Computed values

r²SCAN+U predicts that Cr$_{2}$Fe$_{4}$Ba$_{2}$O$_{11}$ in R32 has a crystal density of 4.81 g/cm^3 and an energy relative to competing phases of 25 meV atom⁻¹.
r2SCAN meta-GGA predicts that Rb3Au3Sb2 in R-3m has a crystal density of 6.73 g/cm^3 and a crystal binding energy relative to isolated atoms of 2.75 eV atom⁻¹.
GGA-PBE predicts that Hf4ZrTi in P-6m2 has a crystal density of 10.92 g/cm^3, an energy relative to competing phases of 24 meV atom⁻¹, a crystal binding energy relative to isolated atoms of 6.16 eV atom⁻¹ and a N(E$_{F}$) of 0.79 per eV per atom.
r²SCAN+rVV10 predicts that HgCa$_{2}$N in P$\bar{3}$m1 has a crystal density of 5.73 g/cm^3, an energy relative to competing phases of 24 meV atom⁻¹, a crystal binding energy relative to isolated atoms of 3.32 eV atom⁻¹ and a N(E$_{F}$) of 0.39 per eV per atom.
r2SCAN meta-GGA gives TcWNa$_{2}$O$_{6}$ in P2$_{1}$/m a crystal density of 6.27 g/cm^3, an energy relative to competing phases of 19 meV atom⁻¹ and a crystal binding energy relative to isolated atoms of 5.46 eV atom⁻¹.
GGA-PBE predicts that Fe2CoP in I-4 has a crystal density of 7.55 g/cm^3, an energy relative to competing phases of 61 meV atom⁻¹, a crystal binding energy relative to isolated atoms of 4.94 eV atom⁻¹ and a N(E$_{F}$) of 0.99 per eV per atom.
r2SCAN meta-GGA gives Fe5Pd3B in Pm a crystal density of 8.92 g/cm^3, an energy relative to competing phases of 216 meV atom⁻¹, a crystal binding energy relative to isolated atoms of 4.59 eV atom⁻¹ and a N(E$_{F}$) of 0.66 per eV per atom.
r2SCAN meta-GGA gives La2CeO5 in Imm2 (no spin) a crystal density of 6.16 g/cm^3 and a crystal binding energy relative to isolated atoms of 6.93 eV atom⁻¹.
r2SCAN meta-GGA predicts that PtFeMn$_{2}$ in Immm has a crystal density of 10.88 g/cm^3, a crystal binding energy relative to isolated atoms of 4.52 eV atom⁻¹ and a N(E$_{F}$) of 0.697 per eV per atom.
r²SCAN+U gives Ca3Fe2O5 in Imm2 a crystal density of 4.04 g/cm^3.
r2SCAN meta-GGA gives TcZr$_{2}$ScGe$_{2}$ in Immm a crystal density of 7.17 g/cm^3, a crystal binding energy relative to isolated atoms of 5.71 eV atom⁻¹ and a N(E$_{F}$) of 0.488 per eV per atom.
r2SCAN meta-GGA predicts that Rh$_{7}$Sc$_{4}$Ge$_{6}$ in Im$\bar{3}$m has a crystal density of 8.28 g/cm^3, an energy relative to competing phases of -69 meV atom⁻¹, a crystal binding energy relative to isolated atoms of 5.54 eV atom⁻¹ and a N(E$_{F}$) of 0.44 per eV per atom. As measured, Rh7Sc4Ge6 (Im-3m) has a density of 8.269 g/cm³ (U4Re7Si6 type, 293 K).
r2SCAN meta-GGA gives Cs3CoF6 in Fm-3m a crystal density of 4.77 g/cm^3, an energy relative to competing phases of -21 meV atom⁻¹ and a crystal binding energy relative to isolated atoms of 3.94 eV atom⁻¹.
r²SCAN+rVV10 predicts that Mn$_{3}$Rb$_{2}$Te$_{4}$ in P4$_{2}$/mcm has a crystal density of 4.79 g/cm^3, an energy relative to competing phases of 5 meV atom⁻¹ and a crystal binding energy relative to isolated atoms of 3.36 eV atom⁻¹.
GGA-PBE predicts that Cs$_{2}$Se in Fm$\bar{3}$m has a crystal density of 3.72 g/cm^3 and a crystal binding energy relative to isolated atoms of 2.43 eV atom⁻¹. As measured, Cs2Se (phase not stated) has a density of 4.39 g/cm³ (pycnometric) and a cohesive energy of 2.85 eV per atom (heats of formation).
r2SCAN meta-GGA gives La$_{2}$B$_{3}$N$_{3}$ in P$\bar{6}$2m a crystal density of 5.15 g/cm^3, an energy relative to competing phases of 475 meV atom⁻¹ and a N(E$_{F}$) of 0.42 per eV per atom.
r²SCAN+rVV10 gives UB$_{2}$O$_{6}$ in P$\bar{3}$m1 a crystal density of 4.75 g/cm^3, an energy relative to competing phases of 157 meV atom⁻¹ and a crystal binding energy relative to isolated atoms of 6.70 eV atom⁻¹. In the lab, UB2O6 (C2/c) shows a density of 5.1 g/cm³ (calculated from X-ray cell, X-ray diffraction).
r²SCAN+rVV10 predicts that Cs2CaGeBr6 in P63mc has a crystal density of 4.05 g/cm^3 and a crystal binding energy relative to isolated atoms of 3.39 eV atom⁻¹.
r2SCAN meta-GGA gives aragonite-type SrCO$_{3}$ a crystal density of 3.80 g/cm^3, an energy relative to competing phases of -455 meV atom⁻¹ and a crystal binding energy relative to isolated atoms of 6.05 eV atom⁻¹. Experiment gives SrCO3 (Pnma) a density of 3.7 g/cm³ (288 to 298 K).
GGA-PBEsol gives Sr$_{2}$PI in R$\bar{3}$m a crystal density of 4.136 g/cm^3, a mean nearest-neighbor separation of 3.117 Å, a lattice parameter along the a axis of 4.470 Å, a lattice constant c of 23.18 Å and an avg. NN distance at the P site (6 neighbors) of 2.993 Å.
r²SCAN+U predicts that Ni$_{9}$O$_{8}$F$_{2}$ in C2/m has a crystal density of 6.29 g/cm^3 and an energy relative to competing phases of 34 meV atom⁻¹.
r2SCAN meta-GGA gives SnRb$_{2}$O$_{3}$ in Cmcm a crystal density of 4.88 g/cm^3, an energy relative to competing phases of -43 meV atom⁻¹ and a crystal binding energy relative to isolated atoms of 3.97 eV atom⁻¹.
GGA-PBE gives Nd2CuO4-type PdLa$_{2}$O$_{4}$ a crystal density of 7.03 g/cm^3, an energy relative to competing phases of 58 meV atom⁻¹ and a crystal binding energy relative to isolated atoms of 6.08 eV atom⁻¹. Experimentally, it has a density of 7.177 g/cm³ (powder, X-ray).
GGA-PBEsol gives W in Im$\bar{3}$m (-2% equibiaxial strain in (001)) a crystal density of 19.95 g/cm^3, a mean nearest-neighbor separation of 2.709 Å, a shortest bond length from W to its first coordination sphere of 2.709 Å, a distance from tungsten to the furthest atom in its first coordination sphere of 2.709 Å and a strain component in the direction normal to (001) of 1.628 %. Experimentally, unstrained W (Im-3m) has a density of 19.3 g/cm³ (bulk).